At the SG4 level, LiCuSe in F$\bar{4}$3m shows an elastic stiffness c44 of 40.55 GPa, a Poisson's ratio (Voigt–Reuss–Hill average) of 0.282, an isotropic aggregate V$_P$ of 4.577 km/s, a transverse wave speed c$_T$ in a polycrystalline solid of 2.521 km/s and a Θ$_D$ (elastic) of 333.2 K.